## ordered Cd0.5Zn0.5O (space group Pna21), O self-interstitial, growth conditions most conducive to defect formation
r²SCAN with HSE06 band edges results
formation energy E_f of the defect with charge +1 for a Fermi level at the top of the valence band: 1.96 eV
formation energy E_f of the defect with charge 0 for a Fermi level at the top of the valence band: 2.72 eV
formation energy E_f of the defect with charge -1 for a Fermi level at the top of the valence band: 4.73 eV
formation energy E_f of the defect with charge -2 for a Fermi level at the top of the valence band: 6.58 eV

## rubidium silver niobium sulfide Rb2AgNbS4 (space group Fddd), Rb-on-Ag antisite, growth conditions most conducive to defect formation
r²SCAN+rVV10 with HSE06 band edges results
formation energy E_f of the defect with charge +2 for a Fermi level at the top of the valence band: 1.53 eV
formation energy E_f of the defect with charge +1 for a Fermi level at the top of the valence band: 1.51 eV
formation energy E_f of the defect with charge 0 for a Fermi level at the top of the valence band: 1.90 eV

## t-Se, substitutional Br atom, growth conditions most conducive to defect formation
r²SCAN+rVV10 with HSE06 band edges results
formation energy E_f of the defect with charge +1 for a Fermi level at the top of the valence band: 1.17 eV
formation energy E_f of the defect with charge 0 for a Fermi level at the top of the valence band: 1.77 eV
formation energy E_f of the defect with charge -1 for a Fermi level at the top of the valence band: 2.58 eV

## Be2Ge2As3P (space group C2), Ge vacancy, in the growth that favours it most
r²SCAN with HSE06 band edges results
remark: further charges may be stable
formation energy E_f of the defect with charge +2 for a Fermi level at the top of the valence band: 1.94 eV
formation energy E_f of the defect with charge +1 for a Fermi level at the top of the valence band: 1.80 eV
formation energy E_f of the defect with charge 0 for a Fermi level at the top of the valence band: 1.97 eV
formation energy E_f of the defect with charge -1 for a Fermi level at the top of the valence band: 3.82 eV
formation energy E_f of the defect with charge -2 for a Fermi level at the top of the valence band: 4.81 eV
formation energy E_f of the defect with charge -3 for a Fermi level at the top of the valence band: 6.16 eV

## magnesium zinc oxide MgZn2O3 (space group Imm2), Al dopant on a Mg site, growth conditions most conducive to defect formation
r²SCAN with HSE06 band edges results
formation energy E_f of the defect with charge +1 for a Fermi level at the top of the valence band: -2.68 eV
formation energy E_f of the defect with charge 0 for a Fermi level at the top of the valence band: 0.46 eV

## PrBO3 (space group Pnma), Pr self-interstitial, growth conditions most conducive to defect formation
r²SCAN with HSE06 band edges results
formation energy E_f of the defect with charge -3 for a Fermi level at the top of the valence band: 24.66 eV

## zinc oxide ZnO (space group P63mc), Al dopant on a Zn site, 2b position, (x, y, z) = (1/3, 2/3, 0.17), growth chemical potentials giving the defect its lowest E_form
r²SCAN with HSE06 band edges results
remark: further charges may be stable
formation energy E_f of the defect with charge +1 for a Fermi level at the top of the valence band: -2.28 eV

## LaSb3Te6 (space group P21/m), Sn dopant on a Sb site, at (0.61, 0.25, 0.14), Wyckoff 2e, for the growth condition that minimizes the defect's E_f
r²SCAN+rVV10 with HSE06 band edges results
formation energy E_f of the defect with charge 0 for a Fermi level at the top of the valence band: 0.47 eV
formation energy E_f of the defect with charge -1 for a Fermi level at the top of the valence band: 0.47 eV